First-principles data

With r²SCAN+rVV10, we obtain for F-43m GaSb(110) on a P-4m2 AlInAs2(100) [zincblende (110)] substrate, lattice match 3 an interfacial separation energy per unit area of 0.91 J/m², a closest atomic contact across the interface of 2.48 Å and a dipole-induced energy shift at the interface of -0.13 eV. Calculations on holes in MgNi2H3 [Cmce] with r²SCAN with spin–orbit coupling (remark: The undoped crystal's own electrons and holes change the coefficient by 10 μV/K or more up to 10²⁰ per cm³ at 300 K, up to 10²¹ at 600 K and up to 10²¹ at 900 K, and the second set's often at heavier doping and lower temperature too. Those values hang on the overlap, and on giving electrons and holes the same relaxation time. r2SCAN can close a real gap) yield a thermopower at 600 K for a doping level of 1e+18 cm⁻³ of 2 μV/K, a thermopower at 600 K for a doping level of 1e+19 cm⁻³ of 2 μV/K, a thermopower at 600 K for a doping level of 1e+20 cm⁻³ of 1 μV/K and a thermopower at 600 K for a doping level of 1e+21 cm⁻³ of 0 μV/K. With G0W0@r²SCAN, we obtain for KPb2Cl5 [P2_1/c] (on the r2SCAN+rVV10 structure) (remark: it relaxed far from the starting structure) a theoretical direct gap E_g^dir of 5.77 eV. In experiments on it, the band gap is 4.79 eV (monoclinic). Calculations on MoFe4Au [F-43m] with DFT-r2SCAN (remark: doubtful) yield a mean atomic volume of 13 A^3/atom. With DFT-r2SCAN, we obtain for WMoIrCu [Pmm2] (+2% uniaxial strain along [010], other dimensions held) a theoretical E_gap of 0.0 eV. With PET-OMat-S+D3(BJ) (machine-learned potential), we obtain for InAl6P4Sb3 [Cm] a polycrystalline transverse sound velocity of 3.007 km/s and a θ_D^el of 344.9 K. Calculations on substitutional phosphorus on the silicon site in Cu2MgSiS4 [Pmn2_1] (in the growth that favours it most) with r²SCAN with HSE06 band edges yield a defect formation energy of the +1 charge state for E_F at the valence band edge of 0.64 eV, a defect formation energy of the 0 charge state for E_F at the valence band edge of 2.34 eV, a defect formation energy of the -1 charge state for E_F at the valence band edge of 4.08 eV, a defect formation energy of the -2 charge state for E_F at the valence band edge of 7.05 eV and a defect formation energy of the -3 charge state for E_F at the valence band edge of 10.13 eV. With r²SCAN with spin–orbit coupling, we obtain for holes in Cu2In2Te3S [C2] (remark: The undoped crystal's own electrons and holes change the coefficient by 10 μV/K or more up to 10¹⁸ per cm³ at 600 K and up to 10¹⁹ at 900 K, and the second set's often at heavier doping and lower temperature too. Those values, of which some even have their sign reversed, hang on the gap, and on giving electrons and holes the same relaxation time. r2SCAN usually makes a gap too narrow. HSE06 gives these bands a gap of 0.85 eV) a max. power factor/τ (Seebeck magnitude ≥ 100 μV/K, T = 300 K) of 5.9 ×10¹⁰ W/(m K² s) and a max. power factor/τ (Seebeck magnitude ≥ 100 μV/K, T = 600 K) of 24 ×10¹⁰ W/(m K² s). Calculations on Sc2TiS4 [Cmmm] with WC yield a formation energy per atom of -2.0 eV atom⁻¹. Calculations on S vacancy in Cd4Te2SeS [I-42m] (in the growth that favours it most) with r²SCAN+rVV10 with HSE06 band edges (remark: further charges may be stable) yield a defect formation energy of the +2 charge state for E_F at the valence band edge of -0.32 eV, a defect formation energy of the +1 charge state for E_F at the valence band edge of 0.93 eV and a defect formation energy of the 0 charge state for E_F at the valence band edge of 1.30 eV. With r²SCAN+rVV10 with HSE06 band edges, we obtain for a germanium vacancy in GeNb2Te4 [P2_1/c] (remark: further charges may be stable) a number of singly occupied orbitals in the -1 charge state of 1. Calculations on Zn6O(BO3)3(OH) [R3c] with DFT-r2SCAN yield a formation energy per atom of -1.9 eV atom⁻¹.